Computed values

## Cu8Te3SeS4 (#1)
PBEsol results
calculated density: 5.973 g/cc
mean distance to the closest neighbouring atom: 2.294 Å
a-axis lattice constant: 5.304 Å
unit-cell parameter b: 7.722 Å
c-axis lattice parameter: 8.768 Å
avg. distance from Te to its 4 NNs: 2.549 Å

## Cs2Ag2ZrSe4 (#21)
r2SCAN+rVV10 shifted to the HSE06 gap results
a-axis refractive index at 589 nm: 2.47
refractive index nb at 589 nm: 2.41
index of refraction along c at a wavelength of 589 nm: 2.47

## BaBi2O4 (C2/m)
r2SCAN+rVV10 results
cell volume per atom: 18.8 A^3/atom

## Ca6AuBi5 (#65)
r2SCAN+rVV10 results
calculated band gap in the presence of spin-orbit coupling: 0.00 eV

## Mn4GeAs (#99)
r2SCAN results
net magnetization: 0.00 μB per atom

## FeF4 (P212121)
r2SCAN+U results
average Bader volume per Fe atom: 6.5 Å3
average Bader volume per F atom: 13.7 Å3

## Cu2Al2TeS3 (#5), Mg_{Al} center, optimal growth conditions for forming the defect
r2SCAN with HSE06 band edges results
midgap formation energy: 0.44 eV

## CaYbI4 (#12)
r2SCAN+rVV10 results
calculated E_gap: 0.90 eV